DFT results

CaCm2Te4 (#10); r2SCAN+rVV10; density-of-states mass of conduction electrons: 0.63 m_e; Nc at 300 K: 1.3e+19 per cm³; ΔE to next CB (same spin): 0.09 eV; effective mass of holes: 0.91 m_e; hole density-of-states effective mass: 1.3 m_e; effective valence band density of states (300 K): 3.6e+19 per cm³
Na2In(CO3)(PO4) (#11); r²SCAN; density-of-states mass of conduction electrons: 0.64 m_e; Nc at 300 K: 1.3e+19 per cm³; energy separation to the next conduction band: 1.24 eV; effective mass of holes: 27 m_e; hole density-of-states effective mass: 23 m_e; effective valence band density of states (300 K): 2.8e+21 per cm³
sodium palladium selenide Na2PdSe2 (#71); r²SCAN; density-of-states mass of conduction electrons: 2.1 m_e; Nc at 300 K: 7.7e+19 per cm³; energy separation to the next conduction band: 3.49 eV; effective mass of holes: 1.1 m_e; hole density-of-states effective mass: 1.1 m_e; effective valence band density of states (300 K): 2.8e+19 per cm³
calcium titanium nitride CaTiN2 (#33); r²SCAN; density-of-states mass of conduction electrons: 2.2 m_e; Nc at 300 K: 8.3e+19 per cm³; energy separation to the next conduction band: 0.06 eV; effective mass of holes: 1.1 m_e; hole density-of-states effective mass: 1.1 m_e; effective valence band density of states (300 K): 2.8e+19 per cm³
rubidium terbium sulfide RbTbS2 (#166); r2SCAN+rVV10; density-of-states mass of conduction electrons: 1.3 m_e; Nc at 300 K: 3.8e+19 per cm³; energy separation to the next conduction band: 2.68 eV; effective mass of holes: 0.86 m_e; hole density-of-states effective mass: 1.8 m_e; effective valence band density of states (300 K): 5.8e+19 per cm³
CsPuSn2Br8 (P-1); r2SCAN+rVV10; density-of-states mass of conduction electrons: 12 m_e; Nc at 300 K: 9.8e+20 per cm³; ΔE to next CB (same spin): 0.06 eV; energy offset to the CBM of the other spin channel: 1.36 eV; hole density-of-states effective mass: 15 m_e; effective valence band density of states (300 K): 1.4e+21 per cm³
potassium neptunium titanium oxide KNpTiO5 (#15); r²SCAN; density-of-states mass of conduction electrons: 3.6 m_e; Nc at 300 K: 1.7e+20 per cm³; ΔE to next CB (same spin): 0.13 eV; energy offset to the CBM of the other spin channel: 0.68 eV; effective mass of holes: 6.3 m_e; hole density-of-states effective mass: 5.3 m_e
thallium scandium protactinium sulfide Tl2Sc2PaS6 (#12); r2SCAN+rVV10; density-of-states mass of conduction electrons: 2.3 m_e; Nc at 300 K: 8.9e+19 per cm³; ΔE to next CB (same spin): 0.03 eV; energy offset to the CBM of the other spin channel: 0.08 eV; effective mass of holes: 24 m_e; hole density-of-states effective mass: 9.8 m_e
6H-Ba3Cr2WO9 (#194); r2SCAN+U; density-of-states mass of conduction electrons: 5.4 m_e; Nc at 300 K: 3.1e+20 per cm³; ΔE to next CB (same spin): 0.00 eV; effective mass of holes: 8.5 m_e; hole density-of-states effective mass: 11 m_e; effective valence band density of states (300 K): 8.6e+20 per cm³
Sr2GdTaO6 (strontium gadolinium tantalate) (#12); r²SCAN; density-of-states mass of conduction electrons: 0.61 m_e; Nc at 300 K: 1.2e+19 per cm³; ΔE to next CB (same spin): 0.25 eV; energy offset to the CBM of the other spin channel: 0.22 eV; effective mass of holes: 1.9 m_e; hole density-of-states effective mass: 2.0 m_e
CaSiP2 (C2/c); r²SCAN; density-of-states mass of conduction electrons: 0.48 m_e; Nc at 300 K: 8.3e+18 per cm³; energy separation to the next conduction band: 0.33 eV; effective mass of holes: 2.3 m_e; hole density-of-states effective mass: 4.7 m_e; effective valence band density of states (300 K): 2.5e+20 per cm³
Li-Zr-Ni-Ga compound LiZrNiGa (#216); r²SCAN; density-of-states mass of conduction electrons: 5.0 m_e; Nc at 300 K: 2.8e+20 per cm³; energy separation to the next conduction band: 1.42 eV; effective mass of holes: 1.1 m_e; hole density-of-states effective mass: 7.4 m_e; effective valence band density of states (300 K): 5.1e+20 per cm³